PET-OMat-S (machine-learned potential) predicts that cubic perovskite BaO₃Ti has a cell volume V (5 atoms) of 65.62 Å³.
rigid-ion Morse (force field) predicts that ordered Sr₀.₇₅Ca₀.₂₅O (Pm3̄m) has a cell volume V (8 atoms) of 129.6 Å³.